Calculated properties

compound, space group, case, method, remark, result
BaBiPtO6, P312, -, r2SCAN, -, nearest neighbours (Pt–O) 1.97 Å; nearest neighbours (Bi–O) 2.14 Å; nearest neighbours (Ba–O) 2.69 Å
Hf₆PdGe₂ (hafnium palladium germanide), P6̄2m, -, r2SCAN, -, field gradient Vzz (Pd) 19.5 ×10²¹ V/m²; field gradient's asymmetry (Pd) 0.00; quadrupole coupling size (Pd) 311 MHz; highest NQR line (Pd) 93.2 MHz; field gradient Vzz (Ge) 4.27 ×10²¹ V/m²; field gradient's asymmetry (Ge) 0.00
C49 ZrSi₂(010) deposited on orthorhombic OsAs₂(010), -, -, r2SCAN+rVV10, -, shortest distance across 2.61 Å; interface dipole -1.33 eV
ScP₃O₉, Cc, hole transport, HSE06 + SOC, "The holes are so heavy that they may hop rather than move in bands, which the calculation assumes", Seebeck coefficient at 900 K (doping 1e+18 per cm³) 795 μV/K; Seebeck coefficient at 900 K (doping 1e+19 per cm³) 597 μV/K; Seebeck coefficient at 900 K (doping 1e+20 per cm³) 398 μV/K; Seebeck coefficient at 900 K (doping 1e+21 per cm³) 197 μV/K
InO₂H, Pnnm, -, r2SCAN, -, field gradient Vzz (In) -3.35 ×10²¹ V/m²; field gradient's asymmetry (In) 0.77; quadrupole coupling size (In) 62.6 MHz; highest NQR line (In) 9.91 MHz; field gradient Vzz (O) 1.34 ×10²¹ V/m²; field gradient's asymmetry (O) 0.18
AlVO₄ (aluminum vanadium oxide), P1̄, "Er at the vanadium position, Wyckoff position 2i (0.2, 0.1, 0.84), at the chemical potential limit that most favours the defect", r2SCAN with HSE06 band edges, -, formation energy with Fermi level at valence band top (charge +4) 2.51 eV; formation energy with Fermi level at valence band top (charge +3) 1.94 eV; formation energy with Fermi level at valence band top (charge +1) 3.59 eV; formation energy with Fermi level at valence band top (charge -1) 8.12 eV; formation energy with Fermi level at valence band top (charge -2) 10.83 eV
BiIrS, Pca21, -, r2SCAN, -, nearest neighbours (Ir–S) 2.42 Å; nearest neighbours (Bi–S) 2.62 Å
C₂₆H₂₂N₂O₁₀S₂, P1̄, -, r2SCAN + SOC, -, valence spin splitting 0.00 meV; valence spin splitting coefficient α 0.00 eV Å; conduction spin splitting 0.00 meV; conduction spin splitting coefficient α 0.00 eV Å
wurtzite-stannite ZnCu₂SiSe₄, -, at T = 600 K, r2SCAN, -, median free path (heat carriers) 73 nm; median speed (heat carriers) 2.2 km/s; median lifetime (heat carriers) 24 ps
hexagonal Si₃N₄(112̄0) grown on cubic TiPtGe(110), -, -, r2SCAN+rVV10 with HSE06 band edges, -, valence offset (film less substrate) -2.22 eV; conduction offset (film less substrate) 2.07 eV
InSiPS₂, P2, -, r2SCAN+rVV10, -, energy of formation -0.49 eV/atom
Ba2MgP2, Cmc21, holes, r2SCAN + SOC, -, Seebeck coefficient at 300 K (doping 1e+18 per cm³) 470 μV/K; Seebeck coefficient at 300 K (doping 1e+19 per cm³) 277 μV/K; Seebeck coefficient at 300 K (doping 1e+20 per cm³) 121 μV/K; Seebeck coefficient at 300 K (doping 1e+21 per cm³) 58 μV/K
CoN, F-43m, at 3 GPa, PBEsol, -, density of states within about 0.2 eV of the Fermi level 0.700 states/eV per atom; mean Fermi velocity 5.081 10⁵ m/s
ZrRuGe, Ima2, -, r2SCAN, -, nearest neighbours (Ru–Ge) 2.51 Å; nearest neighbours (Zr–Ge) 2.74 Å
Li₂BeBr₄ (lithium beryllium bromide), I4̄2m, -, r2SCAN+rVV10, -, quadrupole coupling size (Be) 0.030 MHz; highest NQR line (Be) 0.015 MHz; field gradient Vzz (Br) 18.1 ×10²¹ V/m²; field gradient's asymmetry (Br) 0.49; quadrupole coupling size (Br) 135 MHz; highest NQR line (Br) 70.4 MHz
RhZnIn intermetallic, P6̄2m, -, r2SCAN, -, mean Bader basin volume (Rh) 19.5 Å³; mean Bader basin volume (Zn) 13.1 Å³; mean Bader basin volume (In) 17.5 Å³
LaRh₂As₂ (lanthanum rhodium arsenide), P4/nmm, -, r2SCAN, -, energy of formation -1.07 eV/atom
Nb₄VMo₃ intermetallic, Pmmm, -, r2SCAN, -, shear modulus 69.9 GPa; Young's modulus 187 GPa; Poisson ratio 0.34; density 8.91 g/cm³; hydrostatic bulk modulus 196 GPa; universal anisotropy index 0.62
CaTi₂O₄ (calcium titanium oxide), I4₁/a, -, r2SCAN+U, -, field gradient Vzz (Ca) -0.54 ×10²¹ V/m²; field gradient's asymmetry (Ca) 0.04; quadrupole coupling size (Ca) 0.532 MHz; highest NQR line (Ca) 0.114 MHz; field gradient Vzz (Ti) 3.04 ×10²¹ V/m²; field gradient's asymmetry (Ti) 0.43
Zn₃BeO₄ (zinc beryllium oxide), I4̄2m, -, r2SCAN, signs depend on the cell's orientation, Pockels coefficient (r63) -2.02 pm/V; Pockels coefficient (r41) -1.92 pm/V
Na₂UF₈ (sodium uranium fluoride), I4/mmm, "Sm at the Na position, at the allowed chemical potentials that minimize its formation energy", r2SCAN with HSE06 band edges, further charges may be stable, formation energy with Fermi level in mid gap 0.47 eV
InYTeO₆, P3̄1c, conduction-band electrons, HSE06 + SOC, -, Seebeck coefficient at 900 K (doping 1e+18 per cm³) -523 μV/K; Seebeck coefficient at 900 K (doping 1e+19 per cm³) -326 μV/K; Seebeck coefficient at 900 K (doping 1e+20 per cm³) -148 μV/K
ZrPd₂Bi intermetallic, P4/mmm, -, r2SCAN, -, volume 19.8 Å³/atom
Sc₆RhSn₂ intermetallic, P6̄2m, -, r2SCAN, -, field gradient Vzz (Rh) 15.2 ×10²¹ V/m²; field gradient's asymmetry (Rh) 0.00; field gradient Vzz (Sn) 16.5 ×10²¹ V/m²; field gradient's asymmetry (Sn) 0.00